First-principles data

MACE-MPA-0 (machine-learned potential) gives ordered Ba0.5Ca0.5ZrO3 (space group I-42m) a conventional cell volume of 289.4 Å³ and a number of atoms in the cell of 20.

r2SCAN gives Li7NbO6 (space group R3) a conventional cell volume (hexagonal axes) of 383.9 Å³, a number of formula units Z of 3 and a volume per atom of 9.140 Å³.

r2SCAN+rVV10 predicts that AgCN (space group R3m) has a conventional cell volume (hexagonal axes, 9 atoms) of 150.7 Å³.

PBEsol predicts that HfMoSe4 (hafnium molybdenum selenide) (space group Cmmm) has a conventional cell volume of 276.1 Å³ and a number of formula units Z of 2.

PBEsol predicts that MoV3S8 (space group C2/m) has a conventional cell volume of 375.2 Å³ and a number of formula units Z of 2.

r2SCAN predicts that Mn4Co intermetallic (space group R-3m) has a conventional cell volume (hexagonal axes, 15 atoms) of 199.7 Å³ and a volume per atom of 13.31 Å³.

r2SCAN+rVV10 predicts that Rb2KPaS4 (space group P2/m) has a conventional cell volume of 239.7 Å³ and a number of formula units Z of 1.

PBEsol gives Nb2Pd7 intermetallic (space group C2/m) (remark: doubtful: it relaxed to a cell whose proportions differ from the given one's by over 8%) a conventional cell volume of 276.3 Å³, a number of formula units Z of 2 and a volume per atom of 15.35 Å³.

PBE gives PrP (praseodymium phosphide) (space group Fm-3m) a conventional cell volume of 210.5 Å³ and a number of atoms in the cell of 8.

SCAN+rVV10 predicts that Na3LiB4C4 (space group P-6m2) has a conventional cell volume of 108.3 Å³, a number of formula units Z of 1 and a volume per atom of 9.021 Å³.

r2SCAN gives CaSn intermetallic (space group Cmcm) a conventional cell volume of 242.6 Å³, a number of atoms in the cell of 8 and a volume per atom of 30.32 Å³.

PBE+U predicts that Mg2GeSiO6 (space group R3) has a conventional cell volume (hexagonal axes) of 287.7 Å³ and a number of formula units Z of 3.

MS-PBEl predicts that ordered Cd0.75Zn0.25S (space group P-43m) has a conventional cell volume (8 atoms) of 195.7 Å³.

vdW-DF gives PbGe5 (lead germanide) (space group P21) a conventional cell volume (Z = 2) of 320.7 Å³ and a volume per atom of 26.73 Å³.

r2SCAN gives Sn3P4 (tin phosphide) (space group P-43m) a conventional cell volume of 177.1 Å³, a number of formula units Z of 1 and a volume per atom of 25.29 Å³.

MEAM (force field) gives Fe3Ni2 intermetallic (space group Immm) (remark: doubtful: it relaxed to a cell whose proportions differ from the given one's by over 8%) a conventional cell volume of 115.5 Å³, a number of atoms in the cell of 10 and a volume per atom of 11.55 Å³.